Computed values

With r2SCAN+rVV10 shifted to the HSE06 gap, we obtain for Na₂Pb₃USe₆ (C2/m) a refractive index at 589 nm (at 10° from a) of 2.92, a refractive index at 589 nm (along b) of 3.01 and a refractive index at 589 nm (at 29° from c) of 3.21.

With r2SCAN+rVV10 shifted to the HSE06 gap, we obtain for Bi₂CuScSe₅ (Cmc2₁) a refractive index at 589 nm (along a) of 4.21, a refractive index at 589 nm (along b) of 4.31 and a refractive index at 589 nm (along c) of 4.38.

Calculations on CaB₂S₄ (Pbcn) with r2SCAN shifted to the HSE06 gap yield a refractive index at 589 nm (along a) of 2.55, a refractive index at 589 nm (along b) of 2.42 and a refractive index at 589 nm (along c) of 1.98.

Calculations on Rb₂SmYTe₄ (P2/m) with r2SCAN+rVV10 shifted to the HSE06 gap yield a refractive index at 589 nm (perpendicular to the ab plane) of 2.59, a refractive index at 589 nm (along a) of 2.87 and a refractive index at 589 nm (along b) of 2.88.

With r2SCAN+U shifted to the HSE06 gap, we obtain for orthoferrite SmFeO₃ (Pnma) a refractive index at 589 nm (along a) of 2.30, a refractive index at 589 nm (along b) of 2.26 and a refractive index at 589 nm (along c) of 2.29.

Calculations on LiZnAlF6 (P-31c) with r2SCAN shifted to the HSE06 gap yield a refractive index at 589 nm (across c) of 1.43 and a refractive index at 589 nm (along c) of 1.40.

With r2SCAN shifted to the HSE06 gap, we obtain for TlAc(SeO₄)₂ (C2/m) a refractive index at 589 nm (at 14° from a) of 1.75, a refractive index at 589 nm (along b) of 1.77 and a refractive index at 589 nm (at 11° from c) of 1.82.

Calculations on LaCuPCl (R-3m) with r2SCAN+rVV10 shifted to the HSE06 gap yield a refractive index at 589 nm (across c) of 3.78 and a refractive index at 589 nm (along c) of 3.74.